First-principles data

trigonal BaMg2P2 (0001)/hexagonal BN (0001) heterointerface | r2SCAN+rVV10 with HSE06 band edges | valence offset (film less substrate) 2.94 eV | conduction offset (film less substrate) -0.82 eV
orthorhombic KAs (001)/cubic Ge (100) heterointerface | r2SCAN+rVV10 with HSE06 band edges | valence offset (film less substrate) -0.643 eV | conduction offset (film less substrate) 0.0319 eV
orthorhombic Ag2O3 (110)/orthorhombic SrV2O6 (101) heterointerface | r2SCAN+rVV10 with HSE06 band edges | valence offset (film less substrate) 0.54 eV | conduction offset (film less substrate) -1.97 eV
rhombohedral CuGaO2 (01-12)/cubic PbSe (100) heterointerface | r2SCAN+rVV10 with HSE06 band edges | valence offset (film less substrate) -0.558 eV | conduction offset (film less substrate) 1.57 eV
rhombohedral MoS2 (0001)/cubic Ge (111) heterointerface | r2SCAN+rVV10 with HSE06 band edges | valence offset (film less substrate) -0.442 eV | conduction offset (film less substrate) 0.298 eV
cubic RbF (100)/monoclinic Al2O3 (100) heterointerface | r2SCAN+rVV10 with HSE06 band edges | valence offset (film less substrate) -2.26 eV | conduction offset (film less substrate) -1.16 eV
InSe (0001) [P-6m2]/orthorhombic SrCaSn (100) heterointerface | r2SCAN+rVV10 with HSE06 band edges | valence offset (film less substrate) -1.29 eV | conduction offset (film less substrate) -0.81 eV
Fd-3m La2Zr2O7(110) on P21/m PbTi3O7(100) | r2SCAN+rVV10 with HSE06 band edges | valence offset (film less substrate) -1.19 eV | conduction offset (film less substrate) 1.07 eV
cubic GeTe (111)/α-Zn2SiO4 (21-31) heterointerface | r2SCAN+rVV10 with HSE06 band edges | valence offset (film less substrate) 3.49 eV | conduction offset (film less substrate) -1.07 eV
hexagonal InGaO3 (11-20)/cubic ZnSe (110) heterointerface | r2SCAN+rVV10 with HSE06 band edges | valence offset (film less substrate) -2.09 eV | conduction offset (film less substrate) -1.14 eV
P-3m1 Pr2O3(0001) on P42/mnm SnO2(100), fit 3 | r2SCAN+rVV10 with HSE06 band edges (remark: 4f levels left out) | valence offset (film less substrate) 0.539 eV | conduction offset (film less substrate) 2.88 eV
monoclinic LaTaO4 (100)/cubic Ge (110) heterointerface | r2SCAN+rVV10 with HSE06 band edges | valence offset (film less substrate) -4.09 eV | conduction offset (film less substrate) 0.239 eV
I-42d CdGeAs2(110) on I-42d MgGeAs2(110) | r2SCAN+rVV10 with HSE06 band edges (remark: not checked against measurements) | valence offset (film less substrate) 0.38 eV | conduction offset (film less substrate) -0.68 eV
rhombohedral KErS2 (10-14)/trigonal SiO2 (10-10) heterointerface | r2SCAN+rVV10 with HSE06 band edges (remark: 4f levels left out) | valence offset (film less substrate) 2.16 eV | conduction offset (film less substrate) -2.50 eV
Pna21 BeSiN2(010) on R-3c Al2O3(01-12) | r2SCAN+rVV10 with HSE06 band edges | valence offset (film less substrate) 1.63 eV | conduction offset (film less substrate) -0.0610 eV
InSe (0001) [P6_3/mmc]/orthorhombic TcP3 (100) heterointerface | r2SCAN+rVV10 with HSE06 band edges | valence offset (film less substrate) -0.20 eV | conduction offset (film less substrate) -0.03 eV
trigonal SnSe2 (0001)/rhombohedral IrF3 (0001) heterointerface | r2SCAN+rVV10 with HSE06 band edges | valence offset (film less substrate) -0.11 eV | conduction offset (film less substrate) -2.07 eV
tetragonal BaMoO4 (101)/TiO2 (101) [I4_1/amd] heterointerface | r2SCAN+rVV10 with HSE06 band edges | valence offset (film less substrate) -0.765 eV | conduction offset (film less substrate) 1.17 eV
rhombohedral Ga2O3 (01-12)/monoclinic ScNbO4 (010) heterointerface | r2SCAN+rVV10 with HSE06 band edges | valence offset (film less substrate) 0.67 eV | conduction offset (film less substrate) 0.17 eV
Pmn21 Ag3PSe4(110) on Pna21 MgGeN2(100) | r2SCAN+rVV10 with HSE06 band edges | valence offset (film less substrate) 1.34 eV | conduction offset (film less substrate) -1.50 eV
tetragonal KAgO (101)/orthorhombic Si2N2O (100) heterointerface | r2SCAN+rVV10 with HSE06 band edges | valence offset (film less substrate) 2.24 eV | conduction offset (film less substrate) -1.45 eV
cubic ZnSe (111)A/orthorhombic Ca2Si (001) heterointerface | r2SCAN+rVV10 with HSE06 band edges | valence offset (film less substrate) -1.39 eV | conduction offset (film less substrate) 0.28 eV
cubic SiGe (110)/rhombohedral BiFeO3 (11-20) heterointerface | r2SCAN+rVV10 with HSE06 band edges | valence offset (film less substrate) 2.73 eV | conduction offset (film less substrate) 0.36 eV
tetragonal AlInAs2 (112) [zincblende (110)]/hexagonal BaAgSb (11-20) heterointerface | r2SCAN+rVV10 with HSE06 band edges | valence offset (film less substrate) -0.994 eV | conduction offset (film less substrate) 0.0492 eV